YCrO3 (Pnma) by DFT-PBE (remark: not the ground state) -> unit-cell volume (20 atoms) 223.2 Å³
tetragonal SrIrSn$_2$Ge (No. 107) by DFT-r2SCAN -> unit-cell volume 239.1 Å³, number of formula units Z 2
La4Rh4InGa (C2/m) by SevenNet-l3i5 (machine-learned potential) -> unit-cell volume 461.3 Å³, number of formula units Z 2
monoclinic BaBe$_2$(BO$_3$)$_2$ (No. 12) by DFT-r2SCAN -> unit-cell volume 241.1 Å³, number of formula units Z 2
tetragonal Zr$_4$AgAu$_3$ (No. 99) by DFT-r2SCAN -> unit-cell volume (8 atoms) 159.4 Å³
monoclinic LaSi (No. 11) by PET-MAD-S 1.6 (machine-learned potential) -> unit-cell volume 102.1 Å³, number of atoms in the cell 4
Sn2GeSiO8 (Pmmm) by MACE-MPA-0 (machine-learned potential) -> unit-cell volume 129.6 Å³, number of formula units Z 1
trigonal LaAgCdSb$_2$ (No. 156) by DFT-r2SCAN -> unit-cell volume 143.8 Å³, number of formula units Z 1, volume per atom 28.77 Å³
monoclinic Mn$_2$CoS$_2$O$_4$ (No. 8) by rVV10 -> unit-cell volume 235.4 Å³, number of formula units Z 2
hexagonal HfMoN$_2$ (No. 187) by PET-OMat-S (machine-learned potential) -> unit-cell volume (4 atoms) 43.70 Å³
zinc-blende ZnS (F-43m) by PET-MAD-S 1.6+D3(BJ) (machine-learned potential) -> unit-cell volume 154.2 Å³, number of formula units Z 4
monoclinic LaAuN$_2$ (No. 10) by DFT-r2SCAN -> unit-cell volume 68.76 Å³, number of atoms in the cell 4
orthorhombic PbBi$_2$S$_4$ (No. 62) by vdW-DF2 (remark: it relaxed far from the starting structure) -> unit-cell volume (28 atoms) 812.3 Å³, volume per atom 29.01 Å³
KZnF$_3$ fluoroperovskite by DFT-PBE -> unit-cell volume 70.32 Å³, number of atoms in the cell 5
Ti3Cu2Al4 (C2/m) by r²SCAN+rVV10 -> unit-cell volume 267.8 Å³, number of formula units Z 2
CrMoO6 (Pm) by PBE+D3(BJ) -> unit-cell volume (Z = 1) 118.4 Å³
triclinic Na$_7$NbSiSe$_8$ (No. 1) by DFT-r2SCAN -> unit-cell volume 455.4 Å³, number of formula units Z 1
Cu2ZnSi2 (C2/m) by MACE-MPA-0 (machine-learned potential) -> unit-cell volume (10 atoms) 150.1 Å³
Cd3ZnF8 (Pm-3m) by DFT-r2SCAN -> unit-cell volume 148.2 Å³, number of atoms in the cell 12
RbLaO2 (R-3m) by r²SCAN+D3(BJ) -> unit-cell volume (hexagonal axes) 233.9 Å³, number of atoms in the cell 12
rhombohedral CaCrH$_6$ (No. 148) by DFT-r2SCAN -> unit-cell volume (hexagonal axes) 203.7 Å³, number of atoms in the cell 24
FePtNi2 (I-4m2) by SevenNet-0 (machine-learned potential) -> unit-cell volume (Z = 2) 99.94 Å³
La16FeCu15Sb32 (I-42m) by r²SCAN+rVV10 -> unit-cell volume 3174 Å³, number of atoms in the cell 128, volume per atom 24.80 Å³
tetragonal Pb$_2$SeTe (No. 115) by PET-OMAD-S (machine-learned potential) -> unit-cell volume 169.2 Å³, number of formula units Z 1, volume per atom 42.29 Å³
cubic CsPaSe$_3$ (No. 221) by r²SCAN+rVV10 -> unit-cell volume 165.9 Å³, number of formula units Z 1, volume per atom 33.17 Å³
tetragonal IrCoNiSi$_6$ (No. 107) by MACE-MPA-0 (machine-learned potential) -> unit-cell volume 251.4 Å³, number of formula units Z 2, volume per atom 13.97 Å³
orthorhombic Cd$_3$HgTe$_4$ (No. 25) by Stillinger-Weber (force field) -> unit-cell volume 271.3 Å³, number of atoms in the cell 8, volume per atom 33.91 Å³
tetragonal Ir$_2$PdGa (No. 123) by DFT (LDA) -> unit-cell volume (Z = 1) 55.48 Å³
tetragonal Y$_4$RuCu$_3$ (No. 123) by DFT-r2SCAN -> unit-cell volume 163.8 Å³, number of atoms in the cell 8
L12 HfPt$_3$ (No. 221) by HSE12s -> unit-cell volume (4 atoms) 63.81 Å³
orthorhombic Sr$_2$SO (No. 51) by DFT-PBEsol -> unit-cell volume 170.2 Å³, number of formula units Z 2
cubic Ir$_2$Si (No. 225) by vdW-DF-cx -> unit-cell volume (Z = 4) 177.9 Å³, volume per atom 14.82 Å³